Ba2AlTaO6 (space group Fm-3m) (temperature: 300) was studied in Boltzmann equation in r2SCAN, where its mean phonon thermal conductivity at 300 K calculated with the r2SCAN functional equals 8.9 W m-1 K-1, its 300 K lattice thermal conductivity (LTC) in the lowest-κ direction from r2SCAN Boltzmann transport calculations equals 8.90 W m-1 K-1, its κ<sub>L</sub>,max/κ<sub>L</sub>,min at 300 K (r2SCAN, BTE) equals 1.00, its ⟨Γ/ω⟩ (phonon BTE, r2SCAN, 300 K) equals 1.7 % and its proportion of κ<sub>L</sub> due to wave-like phonon tunnelling at 300 K (Boltzmann equation, r2SCAN) equals 4 %. Within Boltzmann equation in r2SCAN+U, ZnNiF6 (space group P312) (temperature: 300) is found to have a mean phonon thermal conductivity at 300 K calculated with the r2SCAN functional of 6.67 W m-1 K-1. Within Boltzmann equation in r2SCAN, Cs2CaSiO4 (space group P21/m) (temperature: 300) is found to have a mean phonon thermal conductivity at 300 K calculated with the r2SCAN functional of 1.38 W m-1 K-1, a 300 K lattice thermal conductivity (LTC) in the lowest-κ direction from r2SCAN Boltzmann transport calculations of 1.03 W m-1 K-1, a κ<sub>L</sub>,max/κ<sub>L</sub>,min at 300 K (r2SCAN, BTE) of 1.50, a ⟨Γ/ω⟩ (phonon BTE, r2SCAN, 300 K) of 3.2 % and a proportion of κ<sub>L</sub> due to wave-like phonon tunnelling at 300 K (Boltzmann equation, r2SCAN) of 13 %. NaTl<sub>2</sub>GaF<sub>6</sub> (space group Fm-3m) (temperature: 300) was studied in Boltzmann equation in r2SCAN, where its mean phonon thermal conductivity at 300 K calculated with the r2SCAN functional equals 0.89 W m-1 K-1.